Calculated properties

Formula & Case & Theory & Trap level below the conduction band edge [eV] & Strain energy of the distorted lattice [eV] \\
\hline
tetragonal double perovskite Ba$_2$YTaO$_6$ & small electron polaron & r²SCAN & 0.71 & 0.71 \\